AmTc2O8 [P-3m1] by r²SCAN+rVV10 → net moment per formula unit 7.00 μB
NiYZn4 [Cmcm, orthorhombic] by r2SCAN → net moment per formula unit 0.00 μB
Co3Mn [Pm-3m, cubic] by LDA → net moment per formula unit 1.47 μB
AsBa2F [P4/nmm, tetragonal] by r²SCAN+rVV10 → net moment per formula unit 0.00 μB
O5TiW [C2/m, monoclinic] by r2SCAN → net moment per formula unit 0.00 μB
GeMo2N4 [Pc, monoclinic] by r2SCAN → net moment per formula unit 0.00 μB
HfLuMgN3 [Imm2, orthorhombic] by r2SCAN → net moment per formula unit 0.00 μB
AgCl6Fr2Mo [Fm-3m, cubic] by PBEsol (remark: other calculations of this phase find no net moment) → net moment per formula unit 3.0 μB
MnP-type iron monoarsenide by PBEsol (remark: not the ground state) → net moment per formula unit 0.47 μB
MoO12Sm6 [R-3, rhombohedral] by HSE06 (remark: 4f moments left out) → net moment per formula unit 0.00 μB
CaTi2Cu3 [P4/mmm] by HSE06 (remark: another spin order may be lower) → net moment per formula unit 2.49 μB
CaMn2O14P4 [P1, triclinic] by r²SCAN+U → net moment per formula unit 8.00 μB
HfNbRu2 [Fm-3m] by PBE → net moment per formula unit 0.00 μB
Al3Y5 [I4/mcm, tetragonal] by r2SCAN → net moment per formula unit 1.10 μB
CdCsP [P63/mmc, hexagonal] by r2SCAN → net moment per formula unit 0.00 μB
B9Ga4N9S4 [R-3m, rhombohedral] by r²SCAN+rVV10 → net moment per formula unit 0.00 μB
Fe2Sb2O7 [C2/m] by r2SCAN (remark: not the ground state) → net moment per formula unit 8.18 μB
Co4FePt [Pmm2, orthorhombic] by LAK (remark: another spin order may be lower) → net moment per formula unit 10.87 μB
Suzuki-type Cl8MnNa6 by PBE0 (remark: other calculations of this phase find no net moment) → net moment per formula unit 5.00 μB
Ti4Nb2In [C2/m] by r2SCAN → net moment per formula unit 4.67 μB
YBe5 [P6/mmm] by r2SCAN → net moment per formula unit 0.00 μB
CdMg3Se4 [P-43m, cubic] by r2SCAN → net moment per formula unit 0.00 μB
Cd3Th [P63/mmc, hexagonal] by r2SCAN → net moment per formula unit 0.00 μB
germanium(IV) sulfide [P42/nmc, tetragonal] by r²SCAN+D4 → net moment per formula unit 0.00 μB